Simulation summary

Formula, Space group, Theory, Result
B3 Be1 Ni2, P63/mmc, r2SCAN, conventional cell volume (Z = 2) 89.28 Å³
K2 Np1 Se4 Sn1, P2/m, r2SCAN+rVV10, volume of the unit cell 237.8 Å³; number of formula units Z 1; volume per atom 29.72 Å³
Mo1 S1 Se1, Cm, r2SCAN+D3(BJ), unit cell volume (12 atoms) 230.2 Å³
Ca4 Ge1 Te5, I4/mmm, r2SCAN+rVV10, unit cell volume (20 atoms) 618.9 Å³
Br3 I1 O2 Ru2, P1, LDA, cell volume (8 atoms) 158.9 Å³; volume per atom 19.87 Å³
As2 Ga5 N3, C2, r2SCAN, unit cell volume (20 atoms) 303.6 Å³
kappa-phase Zr9Mo4Ni, -, PBE, volume of the conventional unit cell 566.7 Å³; number of atoms in the cell 28; volume per atom 20.24 Å³
CrFeRh6, P4/mmm, r2SCAN, volume of the conventional unit cell 108.1 Å³; number of formula units Z 1; volume per atom 13.51 Å³
α-NaFeO2-type SrHfN2, R-3m, r2SCAN, "conventional cell volume (hexagonal axes, Z = 3) 170.8 Å³; volume per atom 14.23 Å³"
Cd2 Ge1 N4 Sn1, Pc, r2SCAN+rVV10, volume of the conventional unit cell 227.7 Å³; number of formula units Z 2
Au1 In1 Zr1, P-42m, r2SCAN, unit cell volume (Z = 4) 279.7 Å³
Cs2Pt3Se4, Fmmm, BEEF-vdW, unit cell volume 1141 Å³; number of atoms in the cell 36; volume per atom 31.69 Å³